Calculated properties

[r2SCAN+rVV10] monoclinic PtSeS (P2_1/m), for T = 300 K: single-grain lattice thermal conductivity κ_l (a axis, 100 nm grain) = 1.3 W/(m K), lattice thermal conductivity κ_L of an individual 100 nm crystallite along the b axis = 31 W/(m K), κ_L ∥ c (within one 100 nm grain) = 28 W/(m K)
[r²SCAN] tetragonal Ca4AsPO (I4mm), for T = 300 K: single-grain lattice thermal conductivity κ_l (a axis, 100 nm grain) = 1.8 W/(m K), lattice thermal conductivity κ_L of an individual 100 nm crystallite along the b axis = 1.8 W/(m K), κ_L ∥ c (within one 100 nm grain) = 1.2 W/(m K)
[r2SCAN+U] rhombohedral MnSnF6 (R-3), for T = 300 K: single-grain lattice thermal conductivity κ_l (a axis, 100 nm grain) = 2.8 W/(m K), lattice thermal conductivity κ_L of an individual 100 nm crystallite along the b axis = 2.8 W/(m K), κ_L ∥ c (within one 100 nm grain) = 3.6 W/(m K)
[r2SCAN+U] CaNi3(P2O7)2 (P21/c), at 300 K: single-grain lattice thermal conductivity κ_l (a axis, 100 nm grain) = 2.6 W/(m K), lattice thermal conductivity κ_L of an individual 100 nm crystallite along the b axis = 2.5 W/(m K), κ_L ∥ c (within one 100 nm grain) = 2.6 W/(m K)
[r²SCAN] monoclinic Tm(SeO3)F (P2_1/c), for T = 600 K: single-grain lattice thermal conductivity κ_l (a axis, 100 nm grain) = 1.7 W/(m K), lattice thermal conductivity κ_L of an individual 100 nm crystallite along the b axis = 1.3 W/(m K), κ_L ∥ c (within one 100 nm grain) = 1.3 W/(m K)
[r²SCAN] CrVO4-type InPO4 (Cmcm), at 300 K: single-grain lattice thermal conductivity κ_l (a axis, 100 nm grain) = 8.3 W/(m K), lattice thermal conductivity κ_L of an individual 100 nm crystallite along the b axis = 3.9 W/(m K), κ_L ∥ c (within one 100 nm grain) = 5.8 W/(m K)
[r²SCAN] NdTeF (P4/nmm), at 300 K: single-grain lattice thermal conductivity κ_l (a axis, 100 nm grain) = 2.5 W/(m K), lattice thermal conductivity κ_L of an individual 100 nm crystallite along the b axis = 2.5 W/(m K), κ_L ∥ c (within one 100 nm grain) = 1.4 W/(m K)
[r²SCAN] hexagonal Pr3UO6Cl3 (P6_3/m), for T = 300 K: single-grain lattice thermal conductivity κ_l (a axis, 100 nm grain) = 0.95 W/(m K), lattice thermal conductivity κ_L of an individual 100 nm crystallite along the b axis = 0.95 W/(m K), κ_L ∥ c (within one 100 nm grain) = 2.3 W/(m K)
[r2SCAN+rVV10] WMo3Te2Se6 (P-6m2), at 300 K: single-grain lattice thermal conductivity κ_l (a axis, 100 nm grain) = 18 W/(m K), lattice thermal conductivity κ_L of an individual 100 nm crystallite along the b axis = 18 W/(m K), κ_L ∥ c (within one 100 nm grain) = 0.36 W/(m K)
[r2SCAN+rVV10] Cs2La2CeS6 (C2/m), at 600 K: single-grain lattice thermal conductivity κ_l (a axis, 100 nm grain) = 1.2 W/(m K), lattice thermal conductivity κ_L of an individual 100 nm crystallite along the b axis = 1.1 W/(m K), κ_L ∥ c (within one 100 nm grain) = 0.61 W/(m K)
[r2SCAN+rVV10] trigonal magnesium bromide (P-3m1), for T = 300 K: single-grain lattice thermal conductivity κ_l (a axis, 100 nm grain) = 4.9 W/(m K), lattice thermal conductivity κ_L of an individual 100 nm crystallite along the b axis = 4.9 W/(m K), κ_L ∥ c (within one 100 nm grain) = 0.63 W/(m K)
[r²SCAN] tetragonal BaMgPF (P4/nmm), for T = 600 K: single-grain lattice thermal conductivity κ_l (a axis, 100 nm grain) = 2.8 W/(m K), lattice thermal conductivity κ_L of an individual 100 nm crystallite along the b axis = 2.8 W/(m K), κ_L ∥ c (within one 100 nm grain) = 0.82 W/(m K)
[r2SCAN+U] monoclinic AgCuFeF6 (C2/c), for T = 300 K: single-grain lattice thermal conductivity κ_l (a axis, 100 nm grain) = 1.2 W/(m K), lattice thermal conductivity κ_L of an individual 100 nm crystallite along the b axis = 1.3 W/(m K), κ_L ∥ c (within one 100 nm grain) = 0.72 W/(m K)
[r²SCAN] triclinic CuMg2(PO4)2 (P-1), for T = 300 K: single-grain lattice thermal conductivity κ_l (a axis, 100 nm grain) = 9.5 W/(m K), lattice thermal conductivity κ_L of an individual 100 nm crystallite along the b axis = 7.5 W/(m K), κ_L ∥ c (within one 100 nm grain) = 6.9 W/(m K)
[r²SCAN] monoclinic MgTeO4 (P2_1/c), for T = 300 K: single-grain lattice thermal conductivity κ_l (a axis, 100 nm grain) = 8.0 W/(m K), lattice thermal conductivity κ_L of an individual 100 nm crystallite along the b axis = 11 W/(m K), κ_L ∥ c (within one 100 nm grain) = 15 W/(m K)
[r2SCAN+rVV10] BaAl2SnS6 (C2/c), at 600 K: single-grain lattice thermal conductivity κ_l (a axis, 100 nm grain) = 0.79 W/(m K), lattice thermal conductivity κ_L of an individual 100 nm crystallite along the b axis = 0.77 W/(m K), κ_L ∥ c (within one 100 nm grain) = 1.1 W/(m K)
[r²SCAN] layered alpha-lithium aluminum oxide, for T = 600 K: single-grain lattice thermal conductivity κ_l (a axis, 100 nm grain) = 12 W/(m K), lattice thermal conductivity κ_L of an individual 100 nm crystallite along the b axis = 12 W/(m K), κ_L ∥ c (within one 100 nm grain) = 4.4 W/(m K)
[r²SCAN] trigonal strontium aluminosilicate (P-3c1), for T = 600 K: single-grain lattice thermal conductivity κ_l (a axis, 100 nm grain) = 3.6 W/(m K), lattice thermal conductivity κ_L of an individual 100 nm crystallite along the b axis = 3.6 W/(m K), κ_L ∥ c (within one 100 nm grain) = 2.0 W/(m K)
[r²SCAN] triclinic sodium calcium pyrophosphate (P-1), for T = 300 K: single-grain lattice thermal conductivity κ_l (a axis, 100 nm grain) = 1.3 W/(m K), lattice thermal conductivity κ_L of an individual 100 nm crystallite along the b axis = 1.4 W/(m K), κ_L ∥ c (within one 100 nm grain) = 1.2 W/(m K)
[r²SCAN] monoclinic HoMoO4F (P2_1/c), for T = 600 K: single-grain lattice thermal conductivity κ_l (a axis, 100 nm grain) = 1.4 W/(m K), lattice thermal conductivity κ_L of an individual 100 nm crystallite along the b axis = 1.2 W/(m K), κ_L ∥ c (within one 100 nm grain) = 1.5 W/(m K)
[r2SCAN+U] Fe2TiO5 (Cmcm), at 300 K: single-grain lattice thermal conductivity κ_l (a axis, 100 nm grain) = 5.7 W/(m K), lattice thermal conductivity κ_L of an individual 100 nm crystallite along the b axis = 4.5 W/(m K), κ_L ∥ c (within one 100 nm grain) = 6.0 W/(m K)
[r2SCAN+rVV10] BiCdSe2I (C2/m), at 300 K: single-grain lattice thermal conductivity κ_l (a axis, 100 nm grain) = 0.48 W/(m K), lattice thermal conductivity κ_L of an individual 100 nm crystallite along the b axis = 0.84 W/(m K), κ_L ∥ c (within one 100 nm grain) = 0.43 W/(m K)
[r2SCAN+U] kutnohorite CaMn(CO3)2, for T = 300 K: single-grain lattice thermal conductivity κ_l (a axis, 100 nm grain) = 3.9 W/(m K), lattice thermal conductivity κ_L of an individual 100 nm crystallite along the b axis = 3.9 W/(m K), κ_L ∥ c (within one 100 nm grain) = 3.3 W/(m K)
[r2SCAN+U+rVV10] orthorhombic KFeBr3 (Pnma), for T = 300 K: single-grain lattice thermal conductivity κ_l (a axis, 100 nm grain) = 0.60 W/(m K), lattice thermal conductivity κ_L of an individual 100 nm crystallite along the b axis = 1.4 W/(m K), κ_L ∥ c (within one 100 nm grain) = 0.53 W/(m K)
[r²SCAN] orthorhombic CuPtPS2 (Cmc2_1), for T = 300 K: single-grain lattice thermal conductivity κ_l (a axis, 100 nm grain) = 10 W/(m K), lattice thermal conductivity κ_L of an individual 100 nm crystallite along the b axis = 2.5 W/(m K), κ_L ∥ c (within one 100 nm grain) = 7.2 W/(m K)
[r²SCAN] monoclinic IrO2F (Cc), for T = 600 K (remark: metallic, and in good metals electrons carry most of the heat; the lattice part leaves out scattering by electrons, so may be too high): single-grain lattice thermal conductivity κ_l (a axis, 100 nm grain) = 6.1 W/(m K), lattice thermal conductivity κ_L of an individual 100 nm crystallite along the b axis = 6.1 W/(m K), κ_L ∥ c (within one 100 nm grain) = 8.1 W/(m K)
[r²SCAN] triclinic copper niobate (P-1), for T = 600 K: single-grain lattice thermal conductivity κ_l (a axis, 100 nm grain) = 4.1 W/(m K), lattice thermal conductivity κ_L of an individual 100 nm crystallite along the b axis = 3.7 W/(m K), κ_L ∥ c (within one 100 nm grain) = 2.8 W/(m K)
[r²SCAN] rhombohedral Sr3IrO6 (R-3), for T = 300 K: single-grain lattice thermal conductivity κ_l (a axis, 100 nm grain) = 3.4 W/(m K), lattice thermal conductivity κ_L of an individual 100 nm crystallite along the b axis = 3.4 W/(m K), κ_L ∥ c (within one 100 nm grain) = 2.8 W/(m K)
[r2SCAN+rVV10] CmTeCl (P4/nmm), at 600 K: single-grain lattice thermal conductivity κ_l (a axis, 100 nm grain) = 1.7 W/(m K), lattice thermal conductivity κ_L of an individual 100 nm crystallite along the b axis = 1.7 W/(m K), κ_L ∥ c (within one 100 nm grain) = 0.95 W/(m K)